Computed values

crystal & space group & functional & calculated band gap [eV] \\
\hline
Pb2OF2 & Cmme & r2SCAN & 3.09 \\